Simulation summary

At the r2SCAN meta-GGA level, Hf3TiN (Pm-3m) shows a real relative permittivity (n² − k²) at 633 nm of -2.0 and a dielectric loss factor ε″ at 633 nm wavelength of 14.

At the r2SCAN meta-GGA level, RhCuZn6 (Pmm2) shows a real relative permittivity (n² − k²) at 633 nm of -9.6 and a dielectric loss factor ε″ at 633 nm wavelength of 17.